We ran phonons alone in r2SCAN, at 300 K on Sc3ZrH4S2 [P3m1] and found that its mean free path of electrons at 300 K in r2SCAN is 6.4 nm.
When rhombohedral ZrSc8N6 [R-3] is calculated with phonons alone in r2SCAN, at 300 K, the mean free path of electrons at 300 K in r2SCAN is 8.7 nm.